DFT results

Rb3AuH4 (Pmmn)
functional: r²SCAN shifted to the HSE06 gap
refractive index at long wavelengths: 1.96
electronic permittivity: 3.85
refractive index at 589 nm: 2.09
birefringence at long wavelengths: 0.079
birefringence at 589 nm: 0.134
Abbe number: 8.7